First-principles data

With r2SCAN, we obtain for hexagonal EuAlSn [P6_3/mmc] a total spin moment per formula unit of 7.03 μB.